DFT results

When Sr3Ga2N4 in Pnna, #52 (wavelength: 405, thickness: 2000, diameter: 50, bias: 3, gap: HSE06, bands: semilocal) is calculated with AMSET (on r2SCAN's bands), the mobility of electrons in the photodiode is 69.6 cm²/(V s) and the mobility of holes in the photodiode is 1.4 cm²/(V s).